{"compound": "orthorhombic LaScO2S", "space_group": "Cmcm", "method": "DFT-PBEsol", "conventional cell volume (Z = 4) [Å³]": 334.9, "volume per atom [Å³]": 16.75}
{"compound": "cubic CsHgCl3", "space_group": "Pm-3m", "method": "DFT-PBEsol", "unit-cell volume [Å³]": 146.9, "number of atoms in the cell": 5}
{"compound": "monoclinic TaZrS4", "space_group": "P2/m", "method": "rev-vdW-DF2", "cell volume (Z = 1) [Å³]": 122.2}
{"compound": "monoclinic Sr4NiPd3Se8", "space_group": "C2/m", "method": "DFT-PBEsol", "unit cell volume (32 atoms) [Å³]": 794.1}